{"compound": "tetragonal ZnIn2Se4 (zinc indium selenide)", "space_group": "#111", "method": "r2SCAN+rVV10", "isochoric heat capacity (50 K) [J/(mol K)]": 67.9, "isochoric heat capacity (100 K) [J/(mol K)]": 122.5, "isochoric heat capacity (200 K) [J/(mol K)]": 158.2, "isochoric heat capacity (298 K) [J/(mol K)]": 166.6, "isochoric heat capacity (600 K) [J/(mol K)]": 172.9, "isochoric heat capacity (1000 K) [J/(mol K)]": 173.6}
{"compound": "monoclinic MnInVF6", "space_group": "#5", "method": "r2SCAN+U", "isochoric heat capacity (50 K) [J/(mol K)]": 62.1, "isochoric heat capacity (100 K) [J/(mol K)]": 110.7, "isochoric heat capacity (200 K) [J/(mol K)]": 170.1, "isochoric heat capacity (298 K) [J/(mol K)]": 195.3, "isochoric heat capacity (600 K) [J/(mol K)]": 216.0, "isochoric heat capacity (1000 K) [J/(mol K)]": 221.4}
{"compound": "tetragonal Ca2BeGe2O7", "space_group": "#113", "method": "DFT (r2SCAN)", "isochoric heat capacity (50 K) [J/(mol K)]": 32, "isochoric heat capacity (100 K) [J/(mol K)]": 88, "isochoric heat capacity (200 K) [J/(mol K)]": 166, "isochoric heat capacity (298 K) [J/(mol K)]": 214, "isochoric heat capacity (600 K) [J/(mol K)]": 270, "isochoric heat capacity (1000 K) [J/(mol K)]": 288}
{"compound": "hexagonal Rb2ThSi3O9", "space_group": "#176", "method": "DFT (r2SCAN)", "isochoric heat capacity (50 K) [J/(mol K)]": 80, "isochoric heat capacity (100 K) [J/(mol K)]": 140, "isochoric heat capacity (200 K) [J/(mol K)]": 216, "isochoric heat capacity (298 K) [J/(mol K)]": 264, "isochoric heat capacity (600 K) [J/(mol K)]": 332, "isochoric heat capacity (1000 K) [J/(mol K)]": 357}